Q: What does r2SCAN meta-GGA give for Sn2Mn2Ba in #139?
A: The optical absorption per unit volume of a small spherical particle in water between 400 and 700 nm is 13 μm²/μm³ and the optical absorption per unit volume of a small spherical particle in water between 700 and 1350 nm is 3.1 μm²/μm³.

Q: What does r2SCAN meta-GGA give for GaAg in #187?
A: The optical absorption per unit volume of a small spherical particle in water between 400 and 700 nm is 8.7 μm²/μm³ and the optical absorption per unit volume of a small spherical particle in water between 700 and 1350 nm is 2.1 μm²/μm³.

Task: estimate the r2SCAN meta-GGA result for Al2Cu2Ni in #15.
Answer: optical absorption per unit volume of a small spherical particle in water between 400 and 700 nm 16 μm²/μm³ and optical absorption per unit volume of a small spherical particle in water between 700 and 1350 nm 6.4 μm²/μm³

Q: What does r2SCAN meta-GGA give for InZn8Au2 in #12?
A: The optical absorption per unit volume of a small spherical particle in water between 400 and 700 nm is 7.3 μm²/μm³ and the optical absorption per unit volume of a small spherical particle in water between 700 and 1350 nm is 2.3 μm²/μm³.

Q: What does r2SCAN meta-GGA give for AlZnAgMg in #216?
A: The optical absorption per unit volume of a small spherical particle in water between 400 and 700 nm is 6.5 μm²/μm³ and the optical absorption per unit volume of a small spherical particle in water between 700 and 1350 nm is 2.2 μm²/μm³.

Q: What does r2SCAN meta-GGA give for Co7Ni in Fm-3m?
A: The optical absorption per unit volume of a small spherical particle in water between 400 and 700 nm is 14 μm²/μm³ and the optical absorption per unit volume of a small spherical particle in water between 700 and 1350 nm is 3.6 μm²/μm³.

Q: What does r2SCAN meta-GGA give for Cu8Zn2Si in C2/m?
A: The optical absorption per unit volume of a small spherical particle in water between 400 and 700 nm is 25 μm²/μm³ and the optical absorption per unit volume of a small spherical particle in water between 700 and 1350 nm is 1.3 μm²/μm³.

Q: What does r2SCAN meta-GGA give for Ga5CuO8 in #216?
A: The optical absorption per unit volume of a small spherical particle in water between 400 and 700 nm is 0.61 μm²/μm³ and the optical absorption per unit volume of a small spherical particle in water between 700 and 1350 nm is 1.6 μm²/μm³.